TlInF6 [P-31c] by r2SCAN => unit-cell volume 239.5 Å³, number of formula units Z 2, volume per atom 14.97 Å³
rutile stannic oxide by rigid-ion Morse (force field) => unit-cell volume (6 atoms) 71.80 Å³
InAsSe [C2/m] by r2SCAN+rVV10 => unit-cell volume 323.0 Å³, number of atoms in the cell 12
Mn2Ir2O7 [Fd-3m] by PBE+U => unit-cell volume (88 atoms) 1009 Å³
CmCdO2 [P4/mmm] by HSE06 => unit-cell volume (4 atoms) 60.91 Å³, volume per atom 15.23 Å³
ordered Ga0.2Al0.8P [Imm2] by PBEsol => unit-cell volume 408.0 Å³, number of atoms in the cell 20
ZrTi2Al4 [I4/mmm] by optB88-vdW => unit-cell volume 241.6 Å³, number of formula units Z 2
ZnIr2Ge [Fm-3m] by PET-OMat-S (machine-learned potential) => unit-cell volume (16 atoms) 227.7 Å³, volume per atom 14.23 Å³
Sb2GaN2As [P3m1] by r2SCAN => unit-cell volume (Z = 1) 113.4 Å³
Nb3MnP4 [Amm2] by r2SCAN+rVV10 => unit-cell volume (16 atoms) 256.0 Å³, volume per atom 16.00 Å³
beta-RbCuC2 by PET-MAD-S 1.6+D3(BJ) (machine-learned potential) => unit-cell volume (4 atoms) 97.29 Å³
Ca3SbN [P63/mmc] by r2SCAN => unit-cell volume (20 atoms) 467.6 Å³
LaGaH6 [R-3m] by HSE06 => unit-cell volume (hexagonal axes) 226.5 Å³, number of atoms in the cell 24
Mg7Ga8GeSe12S8 [P3m1] by HSE06+D3 => unit-cell volume 767.5 Å³, number of atoms in the cell 36, volume per atom 21.32 Å³
Ba2N [R-3m] by vdW-DF3-opt2 => unit-cell volume (hexagonal axes) 604.4 Å³, number of formula units Z 6
CsRb2PuBr5 [Immm] by r2SCAN+rVV10 => unit-cell volume 751.9 Å³, number of formula units Z 2